DFT results

When rhombohedral sodium lithium chloride NaLiCl2 [No. 166] is calculated with r2SCAN+rVV10, the lowest optical vibration is 125 cm⁻¹, the lowest polar vibration is 171 cm⁻¹ and the width of negative permittivity between 30 and 330 cm⁻¹ is 78 cm⁻¹.
We ran derived from a calculation of masses (PBEsol's bands fitted to HSE06's, with spin-orbit coupling) on cubic RhSbSe [No. 198] (carriers: electrons) and found that its limited density-of-states mass of the electrons in HSE06 is 2.96 mₑ.
We ran DFT (r2SCAN) on NaMo6S8 [R-3] and found that its width of the hyperbolic range of photon energy is 0.00 eV, its chroma C* is 5, its lightness L* is 68, its redness a* is 4, its yellowness b* is -3 and its least plasma energy over polarisations is 1.69 eV.
As measured, RbCdBr3 (NH4CdCl3 type, Pnma) has a density of 4.68 g/cm³. When tetragonal rubidium cadmium bromide RbCdBr3 [No. 127] is calculated with DFT (r2SCAN), the density is 4.46 g/cm³, the energy above competing phases is 28 meV/atom and the cohesive energy is 2.60 eV/atom.
When orthorhombic AlKPoTe [No. 24] is calculated with HSEsol, the theoretical band gap is 2.30 eV.
We ran DFT (PBE) on rhombohedral barium nitride Ba2N [No. 166] (+6.75% shear strain between [11-20] and [0001]) and found that its density of states within about 0.2 eV of the Fermi level is 0.655 states/eV per atom and its mean Fermi velocity is 2.758 10⁵ m/s.
Experimentally, unstrained SnS2 (2H, P-3m1) has a = 3.638 Å. Experimentally, unstrained SnS2 (P-3m1) has a density of 4.5 g/cm³ (288 to 298 K). When 2H-SnS2 [No. 164] (-0.75% uniaxial strain along [1-100]) is calculated with PBE+D3(BJ), the lattice constant a is 3.649 Å, the lattice constant c is 5.797 Å, the density is 4.521 g/cm³, the mean distance to the nearest neighbour is 2.573 Å, the shortest distance from Sn to its first shell of neighbours is 2.573 Å and the longest distance from Sn to its first shell of neighbours is 2.583 Å.
We ran DFT (PBEsol) on tetragonal Pt2Si and found that its resistivity times mean free path, ρλ (in the basal plane) is 17.41 10⁻¹⁶ Ω m² and its resistivity times mean free path, ρλ (along c) is 6.254 10⁻¹⁶ Ω m².